When CuTcF7 (C2/c) is calculated with r2SCAN+U, the magnetic moment is 0.00 μB/formula unit. We ran r2SCAN on CoNiPd4 (Cmmm, #65) and found that its total spin moment per formula unit is 4.25 μB.